Task: estimate the r2SCAN result for Pb3TeO4I2 in Amm2.
Answer: volume of the unit cell 455.0 Å³ and number of atoms in the cell 20

Q: What does PET-MAD-S 1.6+D3(BJ) (machine-learned potential) give for defect chalcopyrite CdAl₂S₄?
A: The cell volume (Z = 2) is 311.4 Å³ and the volume per atom is 22.24 Å³.